{"compound": "Al4CoFe", "space_group": "I41/amd, No. 141", "method": "DFT-r2SCAN", "remark": "the magnetic order is undecided", "net spin moment [Bohr magnetons per atom]": 0.17}
{"compound": "FeAs3O6", "space_group": "Cmc21, No. 36", "method": "r2SCAN+U", "remark": "the magnetic order is undecided", "net spin moment [Bohr magnetons per atom]": 0.50}